First-principles data

HSE06 run on CdN₂Si [Pna2₁, #33] finished: unit-cell volume (Z = 4) = 188.8 Å³
r2SCAN+SOC run on AgZnZr [P4/nmm, #129] finished: unit-cell volume = 108.8 Å³, number of atoms in the cell = 6
r2SCAN run on TiPtSi [Pnma] finished: unit-cell volume (Z = 4) = 177.3 Å³
PET-OMat-S (machine-learned potential) run on Si₂TaTi [Immm, #71] finished: unit-cell volume (8 atoms) = 122.3 Å³, volume per atom = 15.29 Å³